Simulation summary

## Fe (110) on a HfC (110) (rock salt type) substrate
r2SCAN+rVV10 results
interfacial separation: 1.90 angstrom